DFT results

PBEsol+D3 predicts that CuAlTe2 (space group I-42d) has a cell volume of 424.5 Å³ and a number of formula units Z of 4.

HSE06 predicts that Mo2ZnC (space group P-6m2) has a cell volume of 51.62 Å³, a number of atoms in the cell of 4 and a volume per atom of 12.91 Å³.

r2SCAN predicts that TiTa3S6 (space group P6322) has a cell volume (20 atoms) of 361.2 Å³.

HSE06 gives BaTa2Se5S (space group Cm) a cell volume (18 atoms) of 540.8 Å³.

PBEsol gives CdMg2Zn2SeTe4 (space group Cm) a cell volume of 1200 Å³, a number of formula units Z of 4 and a volume per atom of 29.99 Å³.

BEEF-vdW gives Cu2MgSiO4 (space group C2/m) a cell volume of 170.0 Å³ and a number of formula units Z of 2.

PBEsol gives ordered Sn0.25Si0.75 (space group P-4m2) a cell volume of 92.74 Å³ and a number of atoms in the cell of 4.

MACE-MPA-0 (machine-learned potential) predicts that CsFe2As2 (space group I4/mmm) has a cell volume of 220.7 Å³, a number of formula units Z of 2 and a volume per atom of 22.07 Å³.